Computed values

Task: estimate the r2SCAN with HSE06 band edges result for a C dopant on an O site (CO) in PtAgO2 (P2/m) (site 2n at 0.41 0.5 0.77, in equilibrium with the phases into which the crystal would decompose) (remark: further charges may be stable).
Answer: formation energy (charge 0, Fermi level at VBM) 4.07 eV, formation energy (charge -1, Fermi level at VBM) 5.97 eV and formation energy (charge -2, Fermi level at VBM) 8.09 eV

Q: What does r2SCAN+U give for UMnMgO6 (P42nm)?
A: The number of 2p electrons per oxygen atom in filled states is 4.8 and the mean energy of the filled oxygen 2p states measured from the valence band edge is -2.51 eV.

Q: What does PBEsol give for TaCrSr2O6 (I4/m) (remark: not the ground state)?
A: The conduction-band effective mass is 0.59 m₀.

Q: What does r2SCAN give for IrMnYGe2 (I-4m2)?
A: The density of states at the Fermi energy is 0.33 per eV per atom.

Q: What does r2SCAN+U give for K3Zn2FeF9 (C2/m)?
A: The magnetic moment is 0.00 μB per atom.

Task: estimate the optB88-vdW result for an In dopant on a Bi site (InBi) in Bi2AuY (P4/mmm) (1 in 16).
Answer: N(E) within ~0.4 eV of EF 0.456 states/eV per atom

Task: estimate the r2SCAN result for Cu2MnHfS4 (I-42m).
Answer: C11 91.7 GPa, C12 68.6 GPa, C13 64.4 GPa, C33 93.9 GPa, C44 21.5 GPa and C66 30.6 GPa

Task: estimate the r2SCAN result for Rh4Fe3Si (I4/mmm).
Answer: volume-normalized absorption cross section of a small nanosphere in water (400–700 nm) 10 μm²/μm³ and volume-normalized absorption cross section of a small nanosphere in water (700–1350 nm) 5.1 μm²/μm³

Q: What does r2SCAN give for IrMnHf2 (P4/mmm)?
A: The EFG asymmetry parameter η at the Hf site is 0.00, the Vzz at the Mn nucleus is 3.35 ×10²¹ V/m² and the EFG asymmetry parameter η at the Mn site is 0.00.

Q: What does r2SCAN+rVV10 give for RbFrTe5 (Cm)?
A: The convex hull distance ΔE_hull is 8 meV atom⁻¹, the ρ_calc is 5.47 g/cc and the formation energy E_f calculated with spin–orbit coupling (SOC) is -0.636 eV atom⁻¹.

Q: What does PET-OMAD-S (machine-learned potential) give for Pt2ScY (P4/mmm) (remark: without LO-TO splitting)?
A: The ω_max(Γ) is 254 1/cm.

Task: estimate the r2SCAN result for Ag2Mg3As3O12 (C2/c).
Answer: mean atomic volume 12.4 Å³/atom

Q: What does r2SCAN give for In5Y4Ba (P4/mmm)?
A: The calculated VBM–CBM gap is 0.00 eV.

Q: What does r2SCAN+rVV10 and r2SCAN give for NbS2Cl2 (C2/m)?
A: The strongest IR peak position is 233 1/cm, the intensity of the strongest infrared line is 165 km/mol, the sum of infrared (IR) band intensities is 503 km/mol and the frequency of the highest polar LO mode is 595 1/cm.

Task: estimate the r2SCAN with HSE06 band edges result for a La dopant on a Sr site (La_{Sr}) in V2SnSrO8 (C2/c) (in the growth that favours it most) (remark: further charges may be stable).
Answer: formation energy (charge +1, Fermi level at VBM) -2.64 eV and formation energy (charge 0, Fermi level at VBM) 1.07 eV

Task: estimate the r2SCAN result for amorphous W62Ta27Ni11 (remark: a learned potential made the glass; some cells are partly ordered; this method failed its lab check).
Answer: κe + κph at 300 K 5.84 W m⁻¹ K⁻¹, electronic contribution to the thermal conductivity at 300 K 5.25 W m⁻¹ K⁻¹ and κph at 300 K 0.59 W m⁻¹ K⁻¹

Task: estimate the r2SCAN+rVV10 result for Y3Sc3RuBi2 (P-62m).
Answer: μ_Y 0.04 μ_B and μ_Ru 0.09 μ_B

Task: estimate the r2SCAN result for Zn3Ce (Pnma).
Answer: compression modulus 62 GPa

Task: estimate the r2SCAN+U+rVV10 result for Co2K3Br8 (R-3m).
Answer: dNN(Co–Br) 2.36 angstrom and dNN(K–Br) 3.13 angstrom

Task: estimate the r2SCAN+SOC result for Eu4SeTe3 (R-3m).
Answer: magnetic moment 3.48 μB per atom

Task: estimate the BEEF-vdW result for GaNiZr4N2 (P-6m2).
Answer: N(E) within ~0.2 eV of EF 0.711 states/eV per atom

Task: estimate the r2SCAN+U result for Fe3CuSr4O12 (Im-3m).
Answer: compression modulus 148 GPa

Q: What does r2SCAN+rVV10 with HSE06 band edges give for Ni on Ge's site in GeS2 (P42/nmc) (remark: further charges may be stable)?
A: The number of unpaired electrons (q = 0) is 4, the number of unpaired electrons (q = -1) is 3 and the number of unpaired electrons (q = -2) is 2.

Q: What does AM05 give for GeSi4C (Imm2) (+2.4% uniaxial strain along [010])?
A: The calculated VBM–CBM gap is 0.00 eV.

Task: estimate the r2SCAN result for GaCuLa (C2/m).
Answer: ρλ along the worst axis 24.2 ×10⁻¹⁶ Ω m²

Task: estimate the r2SCAN result for In2SrGeO6 (Iba2).
Answer: heat of formation -2.17 eV atom⁻¹

Task: estimate the r2SCAN result for TlAc2PuO8 (P2/m).
Answer: heat of formation -2.61 eV atom⁻¹

Q: What does r2SCAN give for IrSiSe (P21/c) (at 300 K)?
A: The cubic force at classical thermal amplitudes (% of harmonic) is 12, the four-phonon percentage of the total scattering rate of heat-carrying phonons is 2 and the wave-like tunneling share of κL in percent is 0.00.

Q: What does HSE06 give for SnFeMnTa (F-43m)?
A: The calculated min. direct gap is 2.016 eV, the directional harmonic mean hole mass ⟨1/mh*⟩⁻¹ is 0.489 m₀, the Hill-averaged shear modulus GH is 151.9 GPa, the VRH Young's modulus is 375.1 GPa, the elastic constant C11 is 430.1 GPa and the elastic constant C12 is 137.7 GPa.

Task: estimate the HSE06 result for SnSr2BaO (P4/mmm).
Answer: calculated VBM–CBM gap 0.00 eV

Task: estimate the r2SCAN result for Zr2HfBa3O9 (P-3m1).
Answer: r.m.s. amplitude of thermal vibration of Ba along the c-axis at T = 298 K 0.084 angstrom, √⟨u_⊥c²⟩ of Ba at 298 K 0.084 angstrom, r.m.s. amplitude of thermal vibration of Hf along the c-axis at T = 298 K 0.053 angstrom, √⟨u_⊥c²⟩ of Hf at 298 K 0.053 angstrom, r.m.s. amplitude of thermal vibration of Zr along the c-axis at T = 298 K 0.055 angstrom and √⟨u_⊥c²⟩ of Zr at 298 K 0.054 angstrom

Q: What does r2SCAN+U give for MnNi3Mg3O8 (R-3m)?
A: The convex hull distance ΔE_hull is 8 meV atom⁻¹ and the ρ_calc is 4.92 g/cc.